Simulation summary

Within rVV10, triclinic C16H10HgN4O2 (space group P-1, #2) is found to have a unit cell volume of 339.9 Å³ and a number of atoms in the cell of 33. cubic Cd3O4Sr (space group Pm-3m, #221) was studied in LDA, where its unit cell volume equals 106.7 Å³ and its number of atoms in the cell equals 8. Within PET-OMAD-S (machine-learned potential), fcc Ca is found to have a unit cell volume of 162.0 Å³ and a number of atoms in the cell of 4. monoclinic CGe (space group Cm, #8) was studied in PET-OMat-S (machine-learned potential), where its unit cell volume (Z = 10) equals 248.3 Å³. tetragonal Mn3MoRu2 (space group P4/mmm, #123) was studied in r2SCAN (remark: doubtful), where its unit cell volume equals 82.54 Å³, its number of atoms in the cell equals 6 and its volume per atom equals 13.76 Å³. Within PBE+U, orthorhombic AlF6FeNa (space group Imma, #74) is found to have a unit cell volume of 508.7 Å³ and a number of atoms in the cell of 36. Within r2SCAN, GaAl2PAs2 (space group Cm) is found to have a unit cell volume (Z = 2) of 264.2 Å³. Within rev-vdW-DF2, B2NP (space group P-6m2) is found to have a unit cell volume of 49.38 Å³ and a number of formula units Z of 1. rhombohedral Br2FrK (space group R-3m, #166) was studied in PET-MAD-S 1.6+D3(BJ) (machine-learned potential), where its unit cell volume (hexagonal axes, Z = 3) equals 510.2 Å³. Within r2SCAN, trigonal Au3C6KN6Ni (space group P312, #149) is found to have a unit cell volume of 308.5 Å³ and a number of formula units Z of 1. Within r2SCAN+rVV10, cubic Cl6Cs2Pd (space group Fm-3m, #225) is found to have a unit cell volume of 1036 Å³ and a number of atoms in the cell of 36. AlPGeS (space group P3m1) was studied in HSE06+D3, where its unit cell volume equals 88.87 Å³ and its number of formula units Z equals 1. Within r2SCAN, cubic Ga4ScZr (space group F-43m, #216) is found to have a unit cell volume of 409.6 Å³ and a number of formula units Z of 4. Within r2SCAN, tetragonal AsSc2Se (space group P4/mmm, #123) is found to have a unit cell volume of 81.48 Å³ and a number of atoms in the cell of 4. rhombohedral ordered Ba0.5Sr0.5O (space group R-3m, #166) was studied in r2SCAN, where its unit cell volume (hexagonal axes, 12 atoms) equals 230.0 Å³. Within PBEsol+D3(BJ), tetragonal AlKSe2 (space group I4/mcm, #140) is found to have a unit cell volume of 378.2 Å³ and a number of formula units Z of 4. Within SevenNet-0 (machine-learned potential), hexagonal BrNi2P (space group P-6m2, #187) is found to have a unit cell volume (Z = 1) of 61.42 Å³ and a volume per atom of 15.35 Å³. Within r2SCAN, Ti3BC3 (space group P4/mmm) is found to have a unit cell volume of 69.49 Å³ and a number of atoms in the cell of 7. orthorhombic Co6Ni6Pd3Pt (space group Fmm2, #42) was studied in PET-OMat-S (machine-learned potential), where its unit cell volume (Z = 4) equals 773.6 Å³. Within LDA, orthorhombic Ag4AlCu3 (space group Pmm2, #25) is found to have a unit cell volume (8 atoms) of 113.7 Å³ and a volume per atom of 14.22 Å³. Ga7Sb5As2 (space group R3m) was studied in HSE06, where its unit cell volume (hexagonal axes) equals 1143 Å³ and its number of atoms in the cell equals 42. Within r2SCAN, In3Ti2S8 (space group Imm2) is found to have a unit cell volume (26 atoms) of 577.2 Å³. tetragonal AuIr2 (space group I4/mmm, #139) was studied in r2SCAN+SOC, where its unit cell volume equals 92.04 Å³ and its number of atoms in the cell equals 6. VPd3Au2 (space group C2/m) was studied in r2SCAN, where its unit cell volume equals 376.6 Å³ and its number of atoms in the cell equals 24. CdGaSbO5 (space group C2/c) was studied in r2SCAN, where its unit cell volume (Z = 4) equals 400.3 Å³. trigonal S3Se3Sn2Ti (space group P3m1, #156) was studied in optB88-vdW, where its unit cell volume (9 atoms) equals 216.7 Å³. Rb2SnF2Cl4 (space group C2/m) was studied in r2SCAN0, where its unit cell volume (18 atoms) equals 479.8 Å³. KSnSb (space group P63mc) was studied in r2SCAN, where its unit cell volume (6 atoms) equals 222.9 Å³ and its volume per atom equals 37.15 Å³. triclinic La2LiNaO12Ti4 (space group P1, #1) was studied in MACE-MPA-0 (machine-learned potential), where its unit cell volume equals 236.7 Å³ and its number of formula units Z equals 1. monoclinic Au3Pd7 (space group C2/m, #12) was studied in r2SCAN, where its unit cell volume (20 atoms) equals 313.4 Å³. Within r2SCAN, tetragonal Nb3Si is found to have a unit cell volume of 544.6 Å³ and a number of atoms in the cell of 32. Within MACE-MPA-0 (machine-learned potential), cubic Al3BP4 (space group P-43m, #215) is found to have a unit cell volume of 148.0 Å³ and a number of atoms in the cell of 8.